Simulation summary

Crystal	Symmetry	Case	Theory	Remark	Result
1T-NbSe2	P-3m1	+3.6% shear strain between [11-20] and [0001]	GFN1-xTB (tight binding)	-	min. optical phonon freq. at Γ (imag. as negative) 103.8 cm^-1
rhombohedral KIn<sub>3</sub>Cr<sub>2</sub>O<sub>8</sub>(OH)<sub>6</sub>	#166	-	r2SCAN	without LO-TO splitting	highest Γ-point phonon frequency 3608 cm^-1
trigonal KPbRhBr<sub>6</sub>	#163	-	r2SCAN+rVV10	-	DOS-weighted average of E − E<sub>VBM</sub> over occupied Rh 4d states -2.13 eV; bromine 4p occupation number per atom 5.4; DOS-weighted average of E − E<sub>VBM</sub> over occupied Br 4p states -2.19 eV
trigonal Sr<sub>3</sub>Al<sub>2</sub>WO<sub>9</sub>	#164	-	r2SCAN	-	stiffness matrix element C<sub>11</sub> 344 GPa; stiffness matrix element C<sub>12</sub> 105 GPa; stiffness matrix element C<sub>13</sub> 81.6 GPa; stiffness matrix element C<sub>33</sub> 364 GPa; stiffness matrix element C<sub>44</sub> 95.7 GPa; stiffness matrix element C<sub>14</sub> 33.3 GPa
tetragonal CaAuGa<sub>6</sub>	#123	-	r2SCAN+D3(BJ)	-	DOS within ~0.2 eV of E<sub>F</sub> 0.274 states/eV per atom
monoclinic Li<sub>3</sub>Mg<sub>2</sub>OsO<sub>6</sub>	#12	-	r2SCAN	-	mean Li Bader volume 3.0 Å^3; mean Mg Bader volume 4.4 Å^3; mean Os Bader volume 10.6 Å^3; mean O Bader volume 13.7 Å^3
orthorhombic Cr<sub>2</sub>Rh<sub>5</sub>Ge	#55	-	r2SCAN	-	local magnetic moment on Cr 2.84 μB; local magnetic moment on Ge -0.04 μB
orthorhombic Zn<sub>3</sub>Ti<sub>2</sub>O<sub>7</sub>	#36	300 K	r2SCAN	-	intragranular κ<sub>lat</sub> along the a axis (grain size 100 nm) 1.9 W m⁻¹ K⁻¹; κ<sub>L</sub> ∥ b (within one 100 nm grain) 2.6 W m⁻¹ K⁻¹; grain-interior phonon thermal conductivity parallel to c at 100 nm grain size 2.6 W m⁻¹ K⁻¹
rhombohedral GaCr<sub>8</sub>Te<sub>16</sub>	#166	-	r2SCAN+rVV10	-	magnetization M 0.00 μB/atom
MgVO3	Cmcm	+0.8% biaxial strain in the (100) plane	PET-OMat-S (machine-learned potential)	-	strain-induced change in total energy 1.416 meV per atom; mean in-plane stress (negative in compression) 1.934 GPa
rhombohedral NiMoF<sub>6</sub>	#148	-	MACE-MPA-0 (machine-learned potential)	-	min. optical phonon freq. at Γ (imag. as negative) 87.37 cm^-1
rhombohedral KLaTe<sub>2</sub>	#166	Nd replacing La, in the growth limit that most favours this defect	r2SCAN+rVV10 with HSE06 band edges	-	defect formation energy at mid-gap 0.04 eV